Calculated properties

## YZrInGa (P4mm), on the lattice of ScZrInGa
GGA-PBEsol results
ρ_0λ along c: 29.32 10⁻¹⁶ Ω m²

## Sc2N (I41/amd, No. 141)
r²SCAN results
ρ_0λ along c: 16.80 10⁻¹⁶ Ω m²

## Zn3Ag2Sc (P6/mmm, No. 191), on the lattice of ScPd2Zn3
GGA-PBEsol results
ρ_0λ along c: 10.00 10⁻¹⁶ Ω m²

## ZrNbSe4 (I-4m2)
r²SCAN results
ρ_0λ along c: 67.70 10⁻¹⁶ Ω m²

## AlCuLaSi2 (I4mm, No. 107), on the lattice of LaPtAlSi2
GGA-PBEsol results
ρ_0λ along c: 44.23 10⁻¹⁶ Ω m²

## Ag2BaP2 (I4/mmm, No. 139), on the lattice of BaCu2P2
GGA-PBEsol results
ρ_0λ along c: 12.34 10⁻¹⁶ Ω m²